DFT results

Crystal  Space group  System  Method  Remark  Result  measured
intermetallic FeAuAl2  P4/mmm  -  r2SCAN  -  real relative permittivity (n² − k²) at 633 nm -1.6; imaginary part of the dielectric function at 633 nm 20  -
intermetallic La2HfIn9  P4/mmm  -  r2SCAN  -  number of 5d electrons per lanthanum atom in filled states 2.5; La 5d-band center vs. EF (occupied states) -2.19 eV; number of 4f electrons per lanthanum atom in filled states 0.1; La 4f-band center vs. EF (occupied states) -1.14 eV; number of 5d electrons per hafnium atom in filled states 3.1; Hf 5d-band center vs. EF (occupied states) -2.10 eV  -
lithium thallium lead fluoride (LiTlPbF4)  P2_1/m  -  r2SCAN  -  energy offset between the first and second valence bands 0.00 eV  -
scandium zirconium telluride (ScZr2Te4)  C2/m  -  r2SCAN+rVV10  metallic, and in good metals electrons carry most of the heat  κe at room temperature (Wiedemann–Franz, PBEsol) 5.9 W/m·K; B/G ratio 1.70; speed of sound (longitudinal) 4.11 km/s; transverse elastic wave velocity vt 2.36 km/s; Debye velocity 2.62 km/s; Debye characteristic temperature 258 K; glass limit of κ_lat 0.54 W/m·K  -
barium yttrium aluminum sulfide (BaYAlS4)  P2_1/m  -  r2SCAN+rVV10  -  Δa/a0 in percent at a ΔV/V0 of 1% 0.33; Δb/b (%) per 1% ΔV/V 0.44; % change in c per 1% change in cell volume 0.18  -
palladium copper arsenide (Pd14CuAs)  Amm2  -  r2SCAN  -  Pd 4d PDOS at EF (states/eV/Pd atom) 1.19; Cu 3d PDOS at EF (states/eV/Cu atom) 0.31; As 4s PDOS at EF (states/eV/As atom) 0.099; As 4p PDOS at EF (states/eV/As atom) 0.28  -
AgGaTe2  I-42d  Mg on Ga's site  r2SCAN+rVV10 with HSE06 band edges  -  E(0/-1) - E_VBM 0.03 eV  -
rubidium magnesium antimonide (RbMgSb)  P4/nmm  (100) slab, 12.1 Å film  PBEsol  -  surface IP 3.52 eV  -
intermetallic Cu9ZnAl2  P4/mmm  -  r2SCAN  -  imaginary part of the interband dielectric function at 0.5 eV 58; imaginary part of the interband dielectric function at 0.75 eV 17; imaginary part of the interband dielectric function at 1 eV 7.1; imaginary part of the interband dielectric function at 1.25 eV 4.0; imaginary part of the interband dielectric function at 1.5 eV 2.5; imaginary part of the interband dielectric function at 2 eV 2.0  -
C7H10NO5P  P-1  -  r2SCAN+rVV10 shifted to the HSE06 gap  -  direct-transition absorption onset at α = 1 × 10⁴ cm⁻¹ 4.67 eV; theoretical E_onset − Eg 0.19 eV; direct-transition absorption onset at α = 10 × 10⁴ cm⁻¹ 4.72 eV; direct absorption coefficient at 589 nm 0.00 per μm; ideal PCE at 0.5 μm absorber thickness (direct transitions only) 0.0 %  -
Cu2CdSiSe2S2  Fmm2  -  r2SCAN  -  highest phonon frequency ω_max 489 1/cm; maximum ωLO(Γ) 489 1/cm; average phonon wavenumber 194 1/cm; Debye temp. (from avg. phonon frequency) 371 K; width of the widest forbidden frequency range between phonon bands 75 1/cm; zero-point energy correction 36.0 meV/atom  -
Al6PAs5  C222  -  LDA  -  orientationally averaged effective hole mass (harmonic average) 0.255 m0  -
cadmium iodide (CdI3)  C2  -  PBEsol  -  unit-cell parameter a 12.81 Å; b lattice parameter 6.689 Å; cell length c 9.304 Å; density ρ 4.778 g/cm3; average distance from each atom to its closest neighbor 2.807 Å; angle β between the conventional lattice vectors a and c 120.7 deg  -
CaHfBr6  P-31m  -  r2SCAN+rVV10  -  convex hull distance ΔE_hull 43 meV/atom; cohesive energy 4.02 eV per atom; density ρ 4.27 g/cm3; ΔHf (incl. SOC) -1.797 eV per atom  -
VO(AsO4)  Pnma  (001) slab, outermost layer 2 O (out of VO2), subsurface V (out of VO2), O, As, 4 O, As, O, VO2 and VO2, from the bulk band edges  r2SCAN  -  surface IP 8.02 eV  -
Ba/β-Ga2O3(-201)  -  -  r2SCAN  -  areal energy density of the interface -3.97 J/m2  -
strontium hafnium vanadium oxide (SrHfV2O8)  P-3m1  -  r2SCAN  doubtful  orientationally averaged effective hole mass (harmonic average) 2.124 m0  -
scandium bismuth telluride (Sc2BiTe)  P6_3/mmc  -  r2SCAN  -  shear modulus G 38 GPa; Young's modulus of elasticity 95 GPa  -
indium selenide (In3Se4)  P-43m  sulfur substitutional on selenium (SSe), 1 in 16  r2SCAN+SOC  doubtful: it includes the strain energy of another functional's geometry  energy of substitution -0.05 eV  -
intermetallic Ta2NiZn3  P6_3/mmc  -  r2SCAN  -  site-resolved magnetic moment (Ta) 0.32 μ_B; site-resolved magnetic moment (Ni) 0.42 μ_B  -
yttrium copper silicide (YCu2Si2)  I4/mmm  -  r2SCAN  -  Δa/a0 in percent at a ΔV/V0 of 1% 0.35; % change in c per 1% change in cell volume 0.29  -
cesium thorium telluride (Cs2Th3Te6)  C2/m  -  PBEsol  -  resistivity of a square wire of width 8 nm at room temperature 204.9 micro-ohm cm  -
Hg2SO4  P2/c  -  r2SCAN and r2SCAN+rVV10  -  electronic dielectric constant 3.86; ionic permittivity 7.48; refractive index n 1.97; linear birefringence 0.382; reflectivity below the band gap 0.106; electronic polarizability 13.4 Å³ per formula unit  refractive index = 1.796 (at 589 nm, least principal value)
tantalum telluride (TaTe4)  P4/ncc  -  r2SCAN+rVV10  -  D(EF) 0.15 per eV per atom  -